{"compound": "C3 N2 Nb1 Ti4", "space_group": "R-3m", "method": "r2SCAN", "stiffness matrix element C11 [GPa]": 558, "stiffness matrix element C12 [GPa]": 148, "stiffness matrix element C13 [GPa]": 151, "stiffness matrix element C33 [GPa]": 550, "stiffness matrix element C44 [GPa]": 213, "stiffness matrix element C14 [GPa]": 7.7}
{"compound": "O6 Se2 Zr1", "space_group": "P2_1/c", "method": "r2SCAN", "stiffness matrix element C44 [GPa]": 47.1, "stiffness matrix element C55 [GPa]": 29.1, "stiffness matrix element C66 [GPa]": 29.9, "stiffness matrix element C15 [GPa]": 25.5, "stiffness matrix element C25 [GPa]": 28.1, "stiffness matrix element C35 [GPa]": 13.2}